Calculated properties

AmF8Ra2 [C2/m] by DFT (r2SCAN) => VB effective density of states at room temperature 6.3e+20 cm⁻³, valence-band separation E_v1 − E_v2 within the VBM spin channel 0.03 eV, energy separation between the spin-up and spin-down valence-band maxima 0.78 eV
In2B2Al3As7 [R3m], -3% biaxial strain in the (0001) plane by MVS => optical transition energy (median) 5.149 eV
EuO6RhSr3 [R-3c] by DFT (r2SCAN) => Sr root mean square displacement (1D RMSD) at 0 K 0.039 angstrom, Eu root mean square displacement (1D RMSD) at 0 K 0.031 angstrom, Rh root mean square displacement (1D RMSD) at 0 K 0.030 angstrom, O root mean square displacement (1D RMSD) at 0 K 0.058 angstrom
As4Cu6S12Zn3 [R3], F_S, site multiplicity 9, Wyckoff letter b, coordinates 0.11, 0.36, 0.74 by hybrid DFT (HSE06) => acceptor ionization energy (0/−) 0.83 eV, E_CBM - E(0/−) 0.80 eV, E(−/3−) - E_VBM 1.45 eV, E_CBM - E(−/3−) 0.18 eV